Simulation summary

Q: What does GGA-PBEsol give for La5Ge3 (space group P63/mcm)?
A: The unit cell volume is 465.6 Å³ and the number of formula units Z is 2.

Q: What does r²SCAN give for Ca5Si3 (space group I4/mcm)?
A: The unit cell volume is 860.2 Å³, the number of atoms in the cell is 32 and the volume per atom is 26.88 Å³.